Compound  Space group  Functional  Result
GdAl3O6  P63/m  GGA-PBE  mass density 5.20 g/cm3; E_hull (compound itself excluded from the hull) 156 meV/atom; cohesive energy Ec 6.25 eV per atom
LiPdAl2  Fm-3m, No. 225  r²SCAN  mass density 4.99 g/cm3; cohesive energy Ec 3.87 eV per atom; Fermi-level density of states 0.22 per eV per atom
Zn3SbBr3  Pmm2  r2SCAN+rVV10  mass density 4.59 g/cm3; E_hull (compound itself excluded from the hull) 46 meV/atom; cohesive energy Ec 2.38 eV per atom
Ti3InC2 MAX phase  -  r²SCAN  mass density 5.84 g/cm3; E_hull (compound itself excluded from the hull) -16 meV/atom; cohesive energy Ec 6.17 eV per atom; Fermi-level density of states 0.27 per eV per atom
NaCuO2  Pnma, No. 62  r²SCAN  mass density 4.38 g/cm3; E_hull (compound itself excluded from the hull) 16 meV/atom; cohesive energy Ec 3.81 eV per atom
Re6Te3Se8  P1, No. 1  r2SCAN+rVV10  mass density 8.38 g/cm3; E_hull (compound itself excluded from the hull) 27 meV/atom; cohesive energy Ec 4.88 eV per atom
Hg3Ta2(SO4)F10  Fdd2, No. 43  r2SCAN+rVV10  mass density 6.67 g/cm3; E_hull (compound itself excluded from the hull) -9 meV/atom; cohesive energy Ec 4.61 eV per atom
SnSi3  R3m, No. 160  r²SCAN  mass density 3.588 g/cm3; average nearest-neighbour interatomic distance 2.415 angstrom; lattice constant a 4.043 angstrom; lattice parameter c 19.91 angstrom; average distance from the Sn site to its 4 nearest neighbors 2.547 angstrom
BiAl2SbO6  R3, No. 146  r2SCAN+rVV10  mass density 5.69 g/cm3; E_hull (compound itself excluded from the hull) 39 meV/atom; cohesive energy Ec 5.36 eV per atom
KNa2ZnH5  I4/mcm, No. 140  r²SCAN  mass density 2.09 g/cm3; E_hull (compound itself excluded from the hull) 18 meV/atom; cohesive energy Ec 2.06 eV per atom
KNiO2  I-42d, No. 122  r²SCAN  mass density 3.66 g/cm3; cohesive energy Ec 4.07 eV per atom
Sr2CrSbO6  C2/m  r2SCAN+U  mass density 6.03 g/cm3
K2Y2As2O  I4/mmm, No. 139  r²SCAN  mass density 3.81 g/cm3; E_hull (compound itself excluded from the hull) 40 meV/atom; cohesive energy Ec 4.40 eV per atom
Laves phase Mg2Cu3Si  -  GGA-PBE  mass density 5.14 g/cm3; E_hull (compound itself excluded from the hull) -74 meV/atom; cohesive energy Ec 3.26 eV per atom; Fermi-level density of states 0.22 per eV per atom
BaMgS2  Cmc2_1, No. 36  r2SCAN+rVV10  mass density 3.60 g/cm3; E_hull (compound itself excluded from the hull) 22 meV/atom; cohesive energy Ec 4.60 eV per atom
LiNi3  Pm-3m, No. 221  r²SCAN  mass density 7.22 g/cm3; E_hull (compound itself excluded from the hull) 70 meV/atom; cohesive energy Ec 3.81 eV per atom; Fermi-level density of states 0.60 per eV per atom